Calculated properties

With r²SCAN + spin-orbit coupling, we obtain for electron carriers in Na5WO4N (Cmc2_1, orthorhombic) a Seebeck coefficient α for a doping density of 1e+18/cm³ at 900 K of -764 μV K⁻¹, a Seebeck coefficient α for a doping density of 1e+19/cm³ at 900 K of -566 μV K⁻¹, a Seebeck coefficient α for a doping density of 1e+20/cm³ at 900 K of -368 μV K⁻¹ and a Seebeck coefficient α for a doping density of 1e+21/cm³ at 900 K of -174 μV K⁻¹.

Calculations on CaSc(BO3)2 (R-3, rhombohedral) with r2SCAN yield a lattice vibrational free energy at 50 K of 87 meV per atom, a lattice vibrational free energy at 100 K of 86 meV per atom, a lattice vibrational free energy at 200 K of 78 meV per atom, a lattice vibrational free energy at 298 K of 63 meV per atom, a lattice vibrational free energy at 600 K of -15 meV per atom and a lattice vibrational free energy at 1000 K of -170 meV per atom.

With r2SCAN, we obtain for Ta2Ga5 (P4/mbm, tetragonal) a real part of the dielectric constant at a wavelength of 633 nm of 3.0 and an optical dielectric constant (imaginary part, 633 nm) of 24.

With r²SCAN+U shifted to the HSE06 gap, we obtain for ZnTiV(PO4)3 (Cc, monoclinic) a theoretical absorption onset relative to the band gap of 0.10 eV, a direct absorption edge (α = 10 μm⁻¹) of 2.97 eV, a direct contribution to the absorption coefficient at 589 nm of 0.00 per μm and a photovoltaic efficiency limit of a 0.5 μm film from direct optical transitions of 7.2 %.

Calculations on holes in BaZnCl4 (Pbcn) with HSE06 + spin-orbit coupling yield a maximum power factor per unit relaxation time (PF/τ) at 300 K of 5.2 ×10¹⁰ W/(m K² s), a maximum power factor per unit relaxation time (PF/τ) at 600 K of 13 ×10¹⁰ W/(m K² s) and a maximum power factor per unit relaxation time (PF/τ) at 900 K of 16 ×10¹⁰ W/(m K² s).

With r²SCAN+rVV10, we obtain for BaCaBi (P4/nmm, tetragonal) a modulus of elasticity in shear of 19 GPa and an E of 46 GPa.

With r2SCAN, we obtain for Ta4FeGe (P4/nbm, tetragonal) a total magnetic moment per atom of 0.0 μB per atom.

Calculations on Sr3Ge4 (Immm) with r2SCAN yield a CIE 1976 lightness of 65, a CIELAB red-green coordinate a* of 0.00, a yellowness (b*) of -12 and a CIE 1976 a,b chroma of 12.

With HSE06, we obtain for Rb2TlPuO6 (I4/mmm, tetragonal) a theoretical Eg (direct) of 2.86 eV.

Calculations on Ti(Ge) in rhombohedral germanium telluride (under the most favorable growth conditions for the defect) with r²SCAN+rVV10 with HSE06 band edges yield a defect formation enthalpy with the Fermi energy at midgap of 1.43 eV.

With rVV10, we obtain for Bi3SbS4Br4 (P1) (+2.4% biaxial strain in the (100) plane, other dimensions held) a lowest optical phonon frequency at Γ (imaginary shown as negative) of 31.77 cm⁻¹.

With r2SCAN, we obtain for Cd4S2SeTe (Cm, monoclinic) a lowest optical phonon frequency at Γ (imaginary shown as negative) of 30.59 cm⁻¹.

Calculations on Mg3Pt12Si (P4/mmm, tetragonal) with r2SCAN yield a product of resistivity and electron mean free path along the least favourable axis of 15.3 ×10⁻¹⁶ Ω m².

With r2SCAN, we obtain for Ba2TaNbO6 (P4/mmm, tetragonal) a DOS near EF (about ±0.2 eV) of 0.259 states/eV per atom.

With r²SCAN+rVV10, we obtain for YZr4N4 (I4/m) an intermediate-to-maximum principal plasma frequency ratio of 0.77, a solar absorptance of a flat surface of 37 %, a daylight transmittance at a film thickness of 10 nm of 29 %, a −ε′/ε″ (1550 nm) of 0.37, a reflectivity at 1550 nm of 74 % and a polarization-dependent reflectance difference (1550 nm) of 2 points.

Calculations on interstitial H in PKU-5 (Al4B6O15) (in the growth that favours it most) with r²SCAN with HSE06 band edges yield a defect formation energy ΔHD,q (q = +1, EF = EV) of -2.02 eV and a defect formation energy ΔHD,q (q = -1, EF = EV) of 5.83 eV.

With r²SCAN + spin-orbit coupling, we obtain for Fe5Si (P4/mmm, tetragonal) a magnetic anisotropy energy (MAE) of -0.046 meV per magnetic atom and a net spin magnetization of 2.07 T.

With r2SCAN, we obtain for Ca6Pd2Ga (Immm) an electronic density of states at the Fermi level N(EF) of 0.58 per eV per atom.

With HSE06, we obtain for Cd2Mn3O8 (C2/m) (remark: not the ground state) a maximum site-projected spin moment of 2.787 Bohr magnetons.

With HSE06, we obtain for thallium dichromate (P-1, triclinic) a theoretical Eg (direct) of 3.15 eV, a theoretical E_gap with SO coupling of 3.06 eV and a theoretical spin-orbit-corrected direct band-gap energy of 3.12 eV.

Calculations on La3As2Te (P-3m1, trigonal) with PBEsol + spin-orbit coupling yield an ωp (E ∥ a) of 3.4 eV and a plasma energy along the c axis of 2.1 eV.

Calculations on Y5Fe2 (C2/c, monoclinic) with vdW-DF2 yield a DOS near EF (about ±0.4 eV) of 1.083 states/eV per atom.

With HSE06 + spin-orbit coupling, we obtain for electron carriers in Rb2BaMo2O8 (R-3m, rhombohedral) a Seebeck coefficient α for a doping density of 1e+18/cm³ at 600 K of -770 μV K⁻¹, a Seebeck coefficient α for a doping density of 1e+19/cm³ at 600 K of -572 μV K⁻¹, a Seebeck coefficient α for a doping density of 1e+20/cm³ at 600 K of -374 μV K⁻¹ and a Seebeck coefficient α for a doping density of 1e+21/cm³ at 600 K of -180 μV K⁻¹.

With MACE-MPA-0 (machine-learned potential), we obtain for SnPb7Si4 (P1, triclinic) a mean atomic volume of 31 Å³/atom.

With r²SCAN+rVV10, we obtain for a Sb2TeSe2(0001)/hexagonal CdSe(10-10) stack a work of separation of 0.24 J/m², a shortest interatomic distance across the interface of 3.13 Å and a dipole potential step across the interface of -0.48 eV.

With r²SCAN+U+rVV10, we obtain for Cs2CoBr4Cl2 (Immm) a mean atomic volume of 30 Å³/atom.

With r2SCAN, we obtain for amorphous Al0.87La0.13O1.5 (remark: a learned potential made the glass) a static k value of 10.775.

Calculations on NiAs on AlGaAs2(110) with r2SCAN yield an interfacial energy σ of 1.02 J/m².

Calculations on La4Ga2Si5 (P2/m, monoclinic) with r2SCAN yield a hyperbolic bandwidth of 0.00 eV and an average interband ε₂ between 800 and 2500 nm of 32.

Calculations on HfNi2P2 (P-3m1, trigonal) with PET-OMAD-S (machine-learned potential) yield an incompressibility of 173 GPa.

With r²SCAN + spin-orbit coupling, we obtain for V3Mo2Au (P4/mmm, tetragonal) a MAE per unit volume of -2.51 MJ/m³ and a magnetic anisotropy energy (MAE) of -0.70 meV per magnetic atom.

Calculations on Rb2SnI2Br2 (I4/mmm, tetragonal) with r²SCAN+rVV10 shifted to the HSE06 gap yield a theoretical absorption onset relative to the band gap of 0.00 eV, a direct absorption edge (α = 10 μm⁻¹) of 2.35 eV, a direct contribution to the absorption coefficient at 589 nm of 9.3 per μm and a photovoltaic efficiency limit of a 0.5 μm film from direct optical transitions of 32.7 %.